CsCrP2O2Se4S in C2 by r2SCAN+rVV10 => modulus of the chromium nuclear quadrupole coupling e²Qq/h 14.4 MHz, highest Cr NQR frequency 7.54 MHz, principal EFG component V_zz at the P site -3.81 ×10²¹ V/m², η_Q(P) 0.38, principal EFG component V_zz at the O site 8.42 ×10²¹ V/m², η_Q(O) 0.16
Hf2Ni4GaAl in P-3m1 by r²SCAN => avg. Bader vol. (Hf) 13.4 Å³, avg. Bader vol. (Ni) 16.2 Å³, avg. Bader vol. (Ga) 14.2 Å³, avg. Bader vol. (Al) 7.4 Å³